Calculated properties

DFT-r2SCAN predicts that O vacancy in amorphous GeO2 (mean over sites) (remark: the same calculation in HSE06 failed its lab check; a learned potential made the glass) has a (+1/+2) charge transition level above the VBM of 1.96 eV, a (0/+1) charge transition level above the VBM of 1.38 eV, a (-1/0) charge transition level above the VBM of 4.21 eV, a (-2/-1) charge transition level above the VBM of 3.72 eV, a (0/+2) charge transition level above the VBM of 1.67 eV and a (-2/0) charge transition level above the VBM of 4.09 eV.
r²SCAN with HSE06 band edges predicts that a P vacancy defect (VP) in chalcopyrite BeSiP<sub>2</sub> has a FWHM at room temperature of the luminescence from hole capture by a centre of charge 0 of 0.25 eV.
DFT-HSE06 predicts that H at an interstitial site (H<sub>i</sub>) in inverse spinel zinc orthostannate [Imma, #74] has a (0/+1) charge transition level above the VBM of 2.79 eV and a (0/+1) charge transition level below the CBM of 0.03 eV.
DFT-r2SCAN predicts that Ca2MgAl [P4/mmm] has a plasma energy of 4.14 eV, a √⟨v_F²⟩ of 5.81 ×10⁵ m/s, a bulk resistivity × electron mean free path of 18.4 ×10⁻¹⁶ Ω m², a minimum plasma energy ħω_p of 3.34 eV, a plasma frequency along the direction where it is highest of 5.39 eV and a figure of merit ρλ along the optimal transport axis of 12.7 ×10⁻¹⁶ Ω m².
DFT-r2SCAN gives NaAg<sub>2</sub>ScCl<sub>6</sub> [R-3, #148] (uniaxially strained by -1% along [1-100]) an E<sub>strained</sub> − E<sub>unstrained</sub> of 0.213 meV/atom and a longitudinal stress in uniaxial tension (+) or compression (−) of -0.283 GPa.
DFT-r2SCAN predicts that K<sub>2</sub>HgTe [Fm-3m, #225] has a lowest zone-centre optic mode frequency (negative when imaginary) of 40.53 cm^-1.
DFT-r2SCAN predicts that a neutral N vacancy defect (VN) in Zn<sub>4</sub>P<sub>6</sub>ON<sub>12</sub> [I-43m, #217] (in the nitrogen-rich limit) has an E<sub>form</sub> of 3.95 eV.
DFT-r2SCAN gives ordered Sc<sub>0.125</sub>Ga<sub>0.875</sub>N [Cm, #8] a ρ<sub>calc</sub> of 5.70 g/cm³, an energy above the convex hull of competing phases of 71 meV/atom and an atomization energy per atom of 4.66 eV/atom.
DFT-HSE06 gives beta-tin tetraborate (temperature: 300) a BTE-predicted c-direction phonon thermal conductivity κ<sub>ph</sub> at room temperature in HSE06 of 7.80 W m-1 K-1.
DFT-r2SCAN predicts that NbAs (niobium arsenide) [R3m, #160] (fixed ZrAs cell) has a density of states N(E) averaged over approximately E<sub>F</sub> ± 0.2 eV of 1.037 states/eV per atom, an average v<sub>F</sub> of 2.867 10⁵ m/s, a ħω_p (directional average) of 3.693 eV, an intraband plasma frequency ω<sub>p</sub> (E ∥ ab) of 3.677 eV, a c-axis Drude plasma frequency of 3.726 eV and a product of resistivity and electron mean free path, averaged over directions of 11.37 10⁻¹⁶ Ω m².
DFT-r2SCAN gives Na2Cu(CO3)(SO4) [P21/m] a saturation magnetisation μ_0M_s of 0.076 T.
DFT-r2SCAN gives Ba1 Ir1 O6 Ti1 [P312] (300 K) a lattice thermal conductivity (κ<sub>l</sub>) along [100] of 3.9 W m-1 K-1, a lattice thermal conductivity along the b axis of 3.9 W m-1 K-1 and a lattice thermal conductivity κ<sub>l</sub> in the c direction of 2.2 W m-1 K-1.
PET-OMat-S (machine-learned potential) gives MgAuP [P6<sub>3</sub>/mmc, #194] (P = 8 GPa) an average volume per atom of 17.0 Å³ per atom.
r²SCAN+rVV10 gives ordered Cd<sub>0.6</sub>Zn<sub>0.4</sub>Te<sub>0.2</sub>Se<sub>0.8</sub> [Imm2, #44] a bulk-to-shear modulus ratio of 2.90, a longitudinal wave speed c<sub>L</sub> of 3.76 km s⁻¹, a transverse elastic wave velocity v<sub>t</sub> of 1.83 km s⁻¹, an average sound speed v<sub>avg</sub> of 2.05 km s⁻¹, a Θ<sub>D</sub> of 204 K and a minimum phonon thermal conductivity of 0.46 W m-1 K-1.
DFT-r2SCAN gives YMnSi [P4/nmm, #129] an average volume per atom of 19.3 Å³ per atom.
DFT-r2SCAN gives Fe<sub>2</sub>IrPt<sub>5</sub> [Pbam, #55] a mean Bader atomic volume of iron of 9.4 Å3, a mean Bader atomic volume of iridium of 15.9 Å3 and a mean Bader atomic volume of platinum of 16.3 Å3.